First-principles data

Compound & Symmetry & System & Functional & Result \\
\hline
Cs2TiN2 (cesium titanium nitride) & Ibam, no. 72 & - & r2SCAN+rVV10 & lowest zone-centre optical mode frequency 32 cm⁻¹; wavenumber of the highest vibrational mode at the Brillouin zone center with TO–LO splitting 690 cm⁻¹ \\
In2PSb & R3m, no. 160 & point defect Sb_i^{0}, 28-atom cell & LDA & electronic DOS in a window of about ±0.4 eV centered on the Fermi energy 0.136 states/eV per atom \\
C3Si7 & R3m, no. 160 & - & LDA & electronic DOS in a window of about ±0.2 eV centered on the Fermi energy 0.173 states/eV per atom \\
Cs3BaF5 & I4/mcm & - & r²SCAN & enthalpy of formation -3.15 eV per atom \\